Hf5ZrAs8 in I-4 / r2SCAN / unit cell volume 535.1 Å³ / number of formula units Z 2
delta′-NbN in P6₃/mmc, no. 194 / r2SCAN / unit cell volume 43.36 Å³ / number of formula units Z 2 / volume per atom 10.84 Å³
tetragonal Rb₂NaLiTe₂ in P4̄m2, no. 115 / PBEsol / unit cell volume 204.9 Å³ / number of formula units Z 1 / volume per atom 34.15 Å³
monoclinic CaLa₂ZrO₆ in P2₁/c, no. 14 / MACE-MPA-0 (machine-learned potential) / unit cell volume (20 atoms) 297.9 Å³